First-principles data

Formula, Space group, Functional, Remark, Result
AlInNa2S4, I-4, PET-OMAD-S (machine-learned potential), -, volume of the unit cell 387.4 Å³; number of formula units Z 2
rock-salt strontium oxide, Fm-3m, LDA, -, volume of the unit cell 131.0 Å³; number of formula units Z 4; volume per atom 16.38 Å³
CaRh2Si2, I4/mmm, SevenNet-0 (machine-learned potential), -, volume of the unit cell (Z = 2) 169.5 Å³
La2N2S2Zr, P-6m2, PET-MAD-S 1.6 (machine-learned potential), -, volume of the unit cell 143.8 Å³; number of formula units Z 1
CaMgOS, Cm, BLYP, "doubtful: the cells may differ in a second way, such as a distortion that only some of them made, so their differences needn't come from the stated change", volume of the unit cell 640.1 Å³; number of formula units Z 8; volume per atom 20.00 Å³
silica (SiO2), Fd-3m, r²SCAN, -, volume of the unit cell (Z = 8) 405.7 Å³; volume per atom 16.90 Å³
Al5As4N, R3m, r²SCAN, -, volume of the unit cell (hexagonal axes) 606.3 Å³; number of formula units Z 3
Co5Mg6Zn, Imma, GGA-PBEsol, -, volume of the unit cell (48 atoms) 721.0 Å³; volume per atom 15.02 Å³